First-principles data

monoclinic Ba4MnCu4Ga (space group P2/m, #10), (001) facet / r2SCAN+rVV10 / work function 2.65 eV